| crystal | symmetry | case | theory | result |
|---|---|---|---|---|
| RhSiSe | P2_1/c, monoclinic | H in an interstitial position | r²SCAN, against HSE06's band edges | E_C − E_D 0.19 eV; acceptor transition level relative to the valence band maximum 0.92 eV; trap depth of the deepest defect level, relative to the nearest band edge 0.19 eV; ΔE_form(H_i, q = +1) at the VBM 0.89 eV |
| Y2Si2O7 | Pnma | N on O's site | r²SCAN, against HSE06's band edges | E_C − E_D 6.08 eV; ionisation energy E_A of the nitrogen acceptor measured from the valence-band edge 2.74 eV; trap depth of the deepest defect level, relative to the nearest band edge 2.74 eV |
| indium gallium aluminum oxide InGa2AlO6 | C2/c, monoclinic | Co in an interstitial position | r²SCAN, against HSE06's band edges | E_C − E_D 0.07 eV; trap depth of the deepest defect level, relative to the nearest band edge 1.13 eV |
| Cd2OS | I-42d, tetragonal | Cd vacancy | r²SCAN, against HSE06's band edges | E_C − E_D 0.27 eV; acceptor transition level relative to the valence band maximum 1.28 eV; trap depth of the deepest defect level, relative to the nearest band edge 0.40 eV |
| bismuth zirconium oxide Bi2ZrO5 | Pnma, orthorhombic | Fe in an interstitial position | r²SCAN, against HSE06's band edges | E_C − E_D 0.03 eV; trap depth of the deepest defect level, relative to the nearest band edge 0.58 eV |